Computed values

When Ca2Pd (space group I4/mcm) is calculated with DFT (r2SCAN), the distance to the convex hull is 33 meV/atom, the atomisation energy per atom is 3.26 eV per atom, the N(E_F) is 0.57 per eV per atom, the band-structure Sommerfeld coefficient γ_band is 4.05 mJ/(mol K²) and the density ρ is 3.77 g cm⁻³.
When Au3 In4 Sr2 Zn1 (space group P-4m2) is calculated with DFT (r2SCAN), the distance to the convex hull is 33 meV/atom, the atomisation energy per atom is 3.05 eV per atom, the N(E_F) is 0.44 per eV per atom, the band-structure Sommerfeld coefficient γ_band is 10.3 mJ/(mol K²), the density ρ is 8.69 g cm⁻³ and the SOC-corrected formation energy is -0.572 eV per atom.
We ran DFT (r2SCAN) on Ga2 Pt4 Sr1 (space group P42/mnm) and found that its distance to the convex hull is 38 meV/atom, its atomisation energy per atom is 5.12 eV per atom, its N(E_F) is 0.38 per eV per atom, its band-structure Sommerfeld coefficient γ_band is 6.16 mJ/(mol K²), its density ρ is 13.5 g cm⁻³ and its SOC-corrected formation energy is -0.775 eV per atom.
When Au1 Sb5 Sn4 (space group I4/mmm) is calculated with r²SCAN+rVV10, the distance to the convex hull is 66 meV/atom, the atomisation energy per atom is 3.14 eV per atom, the N(E_F) is 0.52 per eV per atom, the band-structure Sommerfeld coefficient γ_band is 12.2 mJ/(mol K²), the density ρ is 7.81 g cm⁻³ and the SOC-corrected formation energy is 0.022 eV per atom.
When Al1 Ni2 Zr5 (space group I4/mmm) is calculated with DFT (r2SCAN), the distance to the convex hull is 107 meV/atom, the atomisation energy per atom is 5.44 eV per atom, the N(E_F) is 0.74 per eV per atom, the band-structure Sommerfeld coefficient γ_band is 14.00 mJ/(mol K²) and the density ρ is 6.69 g cm⁻³.
When La2Zn2Ga (space group Cmmm) is calculated with DFT (r2SCAN), the distance to the convex hull is 61 meV/atom, the atomisation energy per atom is 3.18 eV per atom, the N(E_F) is 0.89 per eV per atom, the band-structure Sommerfeld coefficient γ_band is 10.50 mJ/(mol K²) and the density ρ is 6.61 g cm⁻³.
We ran r²SCAN+rVV10 on SrAu2BiSb (space group P21/m) and found that its distance to the convex hull is 43 meV/atom, its atomisation energy per atom is 3.54 eV per atom, its N(E_F) is 0.22 per eV per atom, its band-structure Sommerfeld coefficient γ_band is 2.60 mJ/(mol K²), its density ρ is 10.24 g cm⁻³ and its SOC-corrected formation energy is -0.549 eV per atom.
We ran DFT (r2SCAN) on Ca3 Rh1 Si3 (space group Cmcm) and found that its distance to the convex hull is 82 meV/atom, its atomisation energy per atom is 4.34 eV per atom, its N(E_F) is 0.47 per eV per atom, its band-structure Sommerfeld coefficient γ_band is 7.77 mJ/(mol K²) and its density ρ is 3.47 g cm⁻³.
We ran DFT (r2SCAN) on Mn2PdZn9 (space group C2/m) and found that its distance to the convex hull is 49 meV/atom, its atomisation energy per atom is 2.13 eV per atom, its N(E_F) is 0.37 per eV per atom, its band-structure Sommerfeld coefficient γ_band is 10.6 mJ/(mol K²) and its density ρ is 7.93 g cm⁻³.
When As1 Au1 Ca1 Eu1 (space group F-43m) is calculated with DFT (r2SCAN), the distance to the convex hull is 72 meV/atom, the atomisation energy per atom is 3.75 eV per atom, the N(E_F) is 0.06 per eV per atom, the band-structure Sommerfeld coefficient γ_band is 0.56 mJ/(mol K²), the density ρ is 7.82 g cm⁻³ and the SOC-corrected formation energy is -1.106 eV per atom.
We ran r²SCAN+rVV10 on FeZnSb6 (space group C2/m) and found that its distance to the convex hull is 108 meV/atom, its atomisation energy per atom is 2.84 eV per atom, its N(E_F) is 0.48 per eV per atom, its band-structure Sommerfeld coefficient γ_band is 9.12 mJ/(mol K²), its density ρ is 6.92 g cm⁻³ and its SOC-corrected formation energy is 0.087 eV per atom.
When CoPd2Al3 (space group P4/mmm) is calculated with DFT (r2SCAN), the distance to the convex hull is 40 meV/atom, the atomisation energy per atom is 4.71 eV per atom, the N(E_F) is 0.33 per eV per atom, the band-structure Sommerfeld coefficient γ_band is 4.62 mJ/(mol K²) and the density ρ is 7.32 g cm⁻³.
We ran DFT (r2SCAN) on YPd2Zn3 (space group P6/mmm) and found that its distance to the convex hull is 0.0 meV/atom, its atomisation energy per atom is 3.46 eV per atom, its N(E_F) is 0.50 per eV per atom, its band-structure Sommerfeld coefficient γ_band is 7.02 mJ/(mol K²) and its density ρ is 8.15 g cm⁻³.
When Fe1 Mn3 Pt12 (space group P4/mmm) is calculated with DFT (r2SCAN), the distance to the convex hull is 2 meV/atom, the atomisation energy per atom is 5.62 eV per atom, the N(E_F) is 0.71 per eV per atom, the band-structure Sommerfeld coefficient γ_band is 27.0 mJ/(mol K²), the density ρ is 17.86 g cm⁻³ and the SOC-corrected formation energy is -0.442 eV per atom.
When NaCdGe (space group Imm2) is calculated with DFT (r2SCAN), the distance to the convex hull is 17 meV/atom, the atomisation energy per atom is 2.15 eV per atom, the N(E_F) is 0.26 per eV per atom, the band-structure Sommerfeld coefficient γ_band is 1.86 mJ/(mol K²) and the density ρ is 5.14 g cm⁻³.
When As4 Hf1 Y2 Zr1 (space group P2/m) is calculated with DFT (r2SCAN), the distance to the convex hull is 22 meV/atom, the atomisation energy per atom is 5.48 eV per atom, the N(E_F) is 0.41 per eV per atom, the band-structure Sommerfeld coefficient γ_band is 7.76 mJ/(mol K²), the density ρ is 7.04 g cm⁻³ and the SOC-corrected formation energy is -1.506 eV per atom.
When Fe4 Ge2 Zr3 (space group P-62m) is calculated with DFT (r2SCAN), the distance to the convex hull is 65 meV/atom, the atomisation energy per atom is 5.27 eV per atom, the N(E_F) is 0.72 per eV per atom, the band-structure Sommerfeld coefficient γ_band is 15.30 mJ/(mol K²) and the density ρ is 7.36 g cm⁻³.
We ran DFT (r2SCAN) on Hf3Zr7 (space group Immm) and found that its distance to the convex hull is 90 meV/atom, its atomisation energy per atom is 5.83 eV per atom, its N(E_F) is 1.07 per eV per atom, its band-structure Sommerfeld coefficient γ_band is 25.1 mJ/(mol K²), its density ρ is 8.48 g cm⁻³ and its SOC-corrected formation energy is 0.062 eV per atom.
When Ir5 Ni1 (space group Cmmm) is calculated with DFT (r2SCAN), the distance to the convex hull is 49 meV/atom, the atomisation energy per atom is 6.67 eV per atom, the N(E_F) is 1.00 per eV per atom, the band-structure Sommerfeld coefficient γ_band is 14.16 mJ/(mol K²), the density ρ is 20.55 g cm⁻³ and the SOC-corrected formation energy is 0.030 eV per atom.
We ran DFT (r2SCAN) on Ag6 Se2 Te1 (space group C2/c) and found that its distance to the convex hull is 39 meV/atom, its atomisation energy per atom is 2.81 eV per atom, its N(E_F) is 0.016 per eV per atom, its band-structure Sommerfeld coefficient γ_band is 0.36 mJ/(mol K²), its density ρ is 7.82 g cm⁻³ and its SOC-corrected formation energy is -0.080 eV per atom.
We ran DFT (r2SCAN) on Ba2Pd2Zn (space group Immm) and found that its distance to the convex hull is 41 meV/atom, its atomisation energy per atom is 3.27 eV per atom, its N(E_F) is 0.69 per eV per atom, its band-structure Sommerfeld coefficient γ_band is 8.15 mJ/(mol K²) and its density ρ is 6.88 g cm⁻³.
When Au1 C1 Zr3 (space group Cmcm) is calculated with DFT (r2SCAN), the distance to the convex hull is 0.0 meV/atom, the atomisation energy per atom is 6.38 eV per atom, the N(E_F) is 0.55 per eV per atom, the band-structure Sommerfeld coefficient γ_band is 6.50 mJ/(mol K²), the density ρ is 8.83 g cm⁻³ and the SOC-corrected formation energy is -0.780 eV per atom.
We ran DFT (r2SCAN) on B1 Mo2 Ru6 (space group Fm-3m) and found that its distance to the convex hull is 59 meV/atom, its atomisation energy per atom is 6.22 eV per atom, its N(E_F) is 0.50 per eV per atom, its band-structure Sommerfeld coefficient γ_band is 10.71 mJ/(mol K²) and its density ρ is 11.23 g cm⁻³.
We ran DFT (r2SCAN) on In1 Ru1 Zr6 (space group R-3) and found that its distance to the convex hull is 80 meV/atom, its atomisation energy per atom is 5.60 eV per atom, its N(E_F) is 1.04 per eV per atom, its band-structure Sommerfeld coefficient γ_band is 19.68 mJ/(mol K²) and its density ρ is 7.33 g cm⁻³.